Simulation summary

Task: estimate the r2SCAN result for CaYCu2Ga4 in Amm2.
Answer: shear modulus 50.1 GPa, Young's modulus 125 GPa, Poisson ratio 0.24, density 6.26 g/cm³, hydrostatic bulk modulus 80.2 GPa and universal anisotropy index 0.56

Q: What does r2SCAN give for a (10-11)-oriented surface of Mg3Rh4Sb in R-3m (outermost layer half a layer of Mg, subsurface Rh, Mg, Rh and Sb)?
A: The outer atoms move out from slab middle (Mg) is -0.04 Å.

Task: estimate the r2SCAN result for AsFe2Ni8 in C2/m.
Answer: states at the Fermi level 0.74 per eV per atom

Q: What does r²SCAN+U give for Cr2O8ScY in F222?
A: The field gradient Vzz (Y) is 5.64 ×10²¹ V/m², the field gradient's asymmetry (Y) is 0.42, the field gradient Vzz (Sc) is 1.40 ×10²¹ V/m², the field gradient's asymmetry (Sc) is 0.10, the quadrupole coupling size (Sc) is 7.45 MHz and the highest NQR line (Sc) is 1.59 MHz.